Computed values

1. AlB2 (space group P6/mmm): DFT-LDA conventional cell volume 24.72 Å³, number of formula units Z 1
2. LiBa4Ta3O12 (space group P63mc): HSEsol conventional cell volume (Z = 2) 540.8 Å³
3. magnesium silicon nitride (space group No. 166): GGA-PBEsol conventional cell volume (hexagonal axes) 101.2 Å³, number of formula units Z 3
4. scheelite-type praseodymium(III) arsenate: r²SCAN conventional cell volume (Z = 4) 311.0 Å³
5. AuNb$_3$ (space group No. 223): SevenNet-l3i5 (machine-learned potential) conventional cell volume (8 atoms) 145.3 Å³
6. caesium hexafluorosilicate (space group No. 225): PET-MAD-S 1.6 (machine-learned potential) conventional cell volume (36 atoms) 701.1 Å³
7. AsGa$_3$P$_2$ (space group No. 119): r²SCAN conventional cell volume (Z = 2) 252.3 Å³
8. Au$_2$CdS$_3$SeSi (space group No. 8): r²SCAN conventional cell volume (16 atoms) 369.5 Å³
9. chalcopyrite magnesium germanium arsenide: GGA-PBEsol conventional cell volume 393.6 Å³, number of atoms in the cell 16, volume per atom 24.60 Å³
10. Ag$_2$CdPbTe$_4$ (space group No. 42): SevenNet-l3i5 (machine-learned potential) conventional cell volume (Z = 4) 1165 Å³, volume per atom 36.40 Å³
11. Cl$_3$InPb (space group No. 161): r²SCAN+rVV10 conventional cell volume (hexagonal axes) 865.8 Å³, number of formula units Z 6
12. Hf$_2$O$_6$Ti (space group No. 14): r²SCAN conventional cell volume (36 atoms) 394.6 Å³